Q: What does r2SCAN+rVV10 give for monoclinic KTlOsCl$_6$ (potassium thallium osmium chloride) [C2]?
A: The unit-cell volume is 1034 Å³, the number of atoms in the cell is 36 and the volume per atom is 28.73 Å³.